Simulation summary

- KNaOsCl6 (space group P312): r2SCAN+rVV10 distance to the next valence band of its spin 0.48 eV
- MnAs2Te4 (space group C2/m): r2SCAN+rVV10 distance to the next valence band of its spin 0.05 eV
- Y2MgCoO6 (space group P2_1/c): r2SCAN+U distance to the next valence band of its spin 0.00 eV
- PuMoF6 (space group C2/m): r2SCAN+U distance to the next valence band of its spin 0.28 eV